{"formula": "La2Ni7Al12", "sg": "#174", "xc": "r2SCAN meta-GGA", "unit cell volume [Å³]": 322.3, "number of atoms in the cell": 21}
{"formula": "Y4Ti3SnO14", "sg": "#166", "xc": "TPSS", "unit-cell volume (hexagonal axes, 66 atoms) [Å³]": 800.8, "volume per atom [Å³]": 12.13}
{"formula": "Li3Mg2BiO6", "sg": "#12", "xc": "r2SCAN meta-GGA", "unit cell volume [Å³]": 238.5, "number of formula units Z": 2}
{"formula": "In2GaAl2As5", "sg": "I-4m2", "xc": "mBEEF", "unit cell volume [Å³]": 501.0, "number of formula units Z": 2}
{"formula": "SbOBr", "sg": "#129", "xc": "HSE06+D3", "unit cell volume (6 atoms) [Å³]": 113.8}
{"formula": "InGaP2", "sg": "#31", "xc": "DFT (PBEsol)", "cell volume V [Å³]": 180.9, "number of formula units Z": 2}
{"formula": "Ni3TeO6", "sg": "#146", "xc": "DFT (PBEsol)", "unit cell volume (hexagonal axes) [Å³]": 305.8, "number of formula units Z": 3, "volume per atom [Å³]": 10.19}
{"formula": "Ga5N3Sb2", "sg": "R3m", "xc": "HSE06 hybrid DFT", "volume of the conventional unit cell (hexagonal axes) [Å³]": 510.7, "number of atoms in the cell": 30}
{"formula": "TiCo2Al2", "sg": "I4/mmm", "xc": "EAM (force field)", "remark": "doubtful: it relaxed to a cell whose proportions differ from the given one's by over 8%", "cell volume (Z = 2) [Å³]": 144.4, "volume per atom [Å³]": 14.44}
{"formula": "K2SnH6", "sg": "Fm-3m", "xc": "DFT (PBEsol)", "volume of the conventional unit cell [Å³]": 530.9, "number of formula units Z": 4}
{"formula": "In2AlNSb2", "sg": "I-4m2", "xc": "DFT (PBEsol)", "unit-cell volume (Z = 2) [Å³]": 304.9}
{"formula": "half-Heusler TiNiSi", "xc": "DFT (PBE)", "cell volume (Z = 4) [Å³]": 173.5}